Crystal & Symmetry & Functional & Result \\
\hline
Sn$_{2}$LiCsO$_{3}$ & R$\bar{3}$c & r2SCAN+rVV10, averaged at 300 K & mean hole mass 0.48 mₑ \\
PaSc3Cd4 & Im-3m & r²SCAN & volume 23.5 Å³/atom \\